Calculated properties

BaO12Sc2Te4 in #2, -1.2% uniaxial strain along [100] by r²SCAN → maximum first-shell bond length around scandium 2.207 Å, average lateral strain 0.572 %